Simulation summary

[DFT (r2SCAN)] Cu3O4 (P21/c, #14): convex hull distance ΔE_hull = 0.0 meV per atom, energy of cohesion = 3.96 eV per atom, DOS at the Fermi level = 0.35 per eV per atom, Sommerfeld parameter γ from the bare DOS at E_F = 5.74 mJ/(mol K²), calculated density = 5.96 g/cm³
[r2SCAN+rVV10] Hf4BaSe8 (R-3m, #166): convex hull distance ΔE_hull = 18 meV per atom, energy of cohesion = 5.54 eV per atom, DOS at the Fermi level = 0.32 per eV per atom, Sommerfeld parameter γ from the bare DOS at E_F = 9.8 mJ/(mol K²), calculated density = 6.52 g/cm³, formation enthalpy with spin-orbit coupling = -1.650 eV per atom
[DFT (r2SCAN)] ordered Sr1.5Ca3.5Ag2 (C2/m, #12): convex hull distance ΔE_hull = 51 meV per atom, energy of cohesion = 2.39 eV per atom, DOS at the Fermi level = 0.83 per eV per atom, Sommerfeld parameter γ from the bare DOS at E_F = 13.65 mJ/(mol K²), calculated density = 3.27 g/cm³
[DFT (r2SCAN)] Cu3PtLa4 (Pmm2, #25): convex hull distance ΔE_hull = 30 meV per atom, energy of cohesion = 4.57 eV per atom, DOS at the Fermi level = 0.85 per eV per atom, Sommerfeld parameter γ from the bare DOS at E_F = 16.00 mJ/(mol K²), calculated density = 7.74 g/cm³, formation enthalpy with spin-orbit coupling = -0.428 eV per atom
[DFT (r2SCAN)] ZnPt3V2 (P4/mmm, #123): convex hull distance ΔE_hull = 17 meV per atom, energy of cohesion = 5.29 eV per atom, DOS at the Fermi level = 0.55 per eV per atom, Sommerfeld parameter γ from the bare DOS at E_F = 7.86 mJ/(mol K²), calculated density = 14.55 g/cm³, formation enthalpy with spin-orbit coupling = -0.631 eV per atom
[DFT (r2SCAN)] RhHfY (C2/m, #12): convex hull distance ΔE_hull = 49 meV per atom, energy of cohesion = 5.93 eV per atom, DOS at the Fermi level = 0.62 per eV per atom, Sommerfeld parameter γ from the bare DOS at E_F = 4.41 mJ/(mol K²), calculated density = 9.17 g/cm³, formation enthalpy with spin-orbit coupling = -0.626 eV per atom
[DFT (r2SCAN)] Ir2CeSi2 (I4/mmm, #139): convex hull distance ΔE_hull = 0.0 meV per atom, energy of cohesion = 6.64 eV per atom, DOS at the Fermi level = 0.57 per eV per atom, Sommerfeld parameter γ from the bare DOS at E_F = 6.65 mJ/(mol K²), calculated density = 11.34 g/cm³, formation enthalpy with spin-orbit coupling = -1.115 eV per atom [experiment: Ir2CeSi2 (phase not stated): Sommerfeld coefficient = 60 mJ/(mol K²)]
[DFT (r2SCAN)] LaPt2Al4 (Pnma): convex hull distance ΔE_hull = 0.0 meV per atom, energy of cohesion = 5.29 eV per atom, DOS at the Fermi level = 0.35 per eV per atom, Sommerfeld parameter γ from the bare DOS at E_F = 5.74 mJ/(mol K²), calculated density = 8.06 g/cm³, formation enthalpy with spin-orbit coupling = -1.043 eV per atom
[DFT (r2SCAN)] Al2Ni3Nb (P4/mmm, #123): convex hull distance ΔE_hull = 25 meV per atom, energy of cohesion = 5.11 eV per atom, DOS at the Fermi level = 0.62 per eV per atom, Sommerfeld parameter γ from the bare DOS at E_F = 8.82 mJ/(mol K²), calculated density = 7.16 g/cm³
[DFT (r2SCAN)] Mg9YSr2 (R-3m, #166): convex hull distance ΔE_hull = 50 meV per atom, energy of cohesion = 1.97 eV per atom, DOS at the Fermi level = 0.65 per eV per atom, Sommerfeld parameter γ from the bare DOS at E_F = 18.2 mJ/(mol K²), calculated density = 2.39 g/cm³
[DFT (r2SCAN)] Sn2CuTi6 (P-62m, #189): convex hull distance ΔE_hull = 73 meV per atom, energy of cohesion = 4.52 eV per atom, DOS at the Fermi level = 0.61 per eV per atom, Sommerfeld parameter γ from the bare DOS at E_F = 13.05 mJ/(mol K²), calculated density = 6.08 g/cm³, formation enthalpy with spin-orbit coupling = -0.244 eV per atom
[DFT (r2SCAN)] V3WAl2C2 (P3m1): convex hull distance ΔE_hull = 45 meV per atom, energy of cohesion = 6.01 eV per atom, DOS at the Fermi level = 0.53 per eV per atom, Sommerfeld parameter γ from the bare DOS at E_F = 10.00 mJ/(mol K²), calculated density = 7.06 g/cm³, formation enthalpy with spin-orbit coupling = -0.452 eV per atom
[r2SCAN+U] HfCoSr2O6 (P4/mmm, #123): convex hull distance ΔE_hull = 73 meV per atom, DOS at the Fermi level = 0.08 per eV per atom, Sommerfeld parameter γ from the bare DOS at E_F = 1.8 mJ/(mol K²), calculated density = 6.64 g/cm³, formation enthalpy with spin-orbit coupling = -2.770 eV per atom
[DFT (r2SCAN)] Sc3Co6P5 (Pmmn): convex hull distance ΔE_hull = 48 meV per atom, energy of cohesion = 5.04 eV per atom, DOS at the Fermi level = 0.51 per eV per atom, Sommerfeld parameter γ from the bare DOS at E_F = 16.7 mJ/(mol K²), calculated density = 5.97 g/cm³
[DFT (r2SCAN)] Pt6Rh5Mo (Immm, #71): convex hull distance ΔE_hull = 35 meV per atom, energy of cohesion = 5.71 eV per atom, DOS at the Fermi level = 1.18 per eV per atom, Sommerfeld parameter γ from the bare DOS at E_F = 33.5 mJ/(mol K²), calculated density = 16.88 g/cm³, formation enthalpy with spin-orbit coupling = -0.136 eV per atom
[r2SCAN+rVV10] TlFr3As (Cmcm, #63): convex hull distance ΔE_hull = 39 meV per atom, DOS at the Fermi level = 0.55 per eV per atom, Sommerfeld parameter γ from the bare DOS at E_F = 6.50 mJ/(mol K²), calculated density = 6.19 g/cm³, formation enthalpy with spin-orbit coupling = -0.338 eV per atom